Computed values

Cm2SCl4 (C2/c) by r2SCAN meta-GGA → hole effective mass along the c axis 2.0 m_e, hole mass along the b-axis 5.5 m_e, effective hole mass mh along the reciprocal axis a* 13 m_e
HfGe2 on Ga2AsSb(001) by r2SCAN with HSE06 band edges (remark: this method failed a lab check: a barrier's change between two contacts on one III–V crystal; this method failed a lab check: a barrier's change between two nitrides or other such compounds on Si or Ge) → ΦBn 0.244 eV, ΦBp 0.168 eV
PbAl2(SeO3)4 (P1) by r2SCAN meta-GGA → energy separation between the two highest valence bands 0.12 eV
Ni7PdSi8 (P-1), Co at an interstitial site by r2SCAN meta-GGA (remark: with one Ni atom pushed out of its site) → relaxation volume of one Co interstitial 11.2 Å^3
Tl5BiS4 (C2/m) by r2SCAN+rVV10 → principal component of the electric field gradient at the bismuth site 2.05 ×10²¹ V/m², EFG asymmetry (Bi) 0.12, magnitude of the Bi quadrupole coupling constant 20.9 MHz, highest nuclear quadrupole resonance frequency of bismuth 3.48 MHz
YNiZn (Pnma) by r2SCAN meta-GGA → average net Bader charge per Y atom 1.57 e, average net Bader charge per Ni atom -1.15 e, average net Bader charge per Zn atom -0.43 e
Cu6SiO8 (F-43m) by DFT (PBEsol) → average volume per atom 14.7 Å³ per atom
MgGa2SiN4 (I-42m) by HSE06 hybrid DFT → calculated smallest direct band-gap energy Eg,dir 4.38 eV, calculated band gap with SOC 4.19 eV
Fr2LuAgBr6 (Fm-3m) by r2SCAN+rVV10 → energy separation between the two highest valence bands 0.00 eV
orthorhombic perovskite YInO3 by r2SCAN meta-GGA → compression modulus 165 GPa
Ti3MoZn2 (Cmmm) by r2SCAN meta-GGA → free-carrier plasma frequency 2.55 eV, Fermi velocity vF (rms) 1.98 ×10⁵ m/s, ρ0 × λ 15.9 ×10⁻¹⁶ Ω m², minimum plasma frequency 2.18 eV, Drude plasma energy (maximum over directions) 2.80 eV, ρ0λ along the best axis 13.1 ×10⁻¹⁶ Ω m²
Rb4CdBr6 (R-3c) by r2SCAN and r2SCAN+rVV10 → low-frequency dielectric constant 5.8
γ-Ca3(PO4)2 by r2SCAN meta-GGA → elastic stiffness constant C11 182 GPa, elastic stiffness constant C12 72.3 GPa, elastic stiffness constant C13 67.7 GPa, elastic stiffness constant C33 249 GPa, elastic stiffness constant C44 35.1 GPa, elastic stiffness constant C14 -4.3 GPa
HfGe2 (Cmcm) by r2SCAN meta-GGA → electronic density of states N(EF) with SO coupling 0.25 per eV per atom
SrHg2 (P6/mmm) by r2SCAN meta-GGA → free-carrier plasma energy without interband screening 4.63 eV, smallest eigenvalue of the unscreened plasma frequency tensor 4.47 eV, negative of the ratio of the real to the imaginary part of the permittivity at 633 nm 0.68, solar absorptance of an opaque sample 36 %
Ni2Si (101) [Pnma] grown on ZrSe3 (001) [P21/m] by r2SCAN+rVV10 → smallest cross-interface atomic separation 2.29 Å, interface dipole barrier 0.12 eV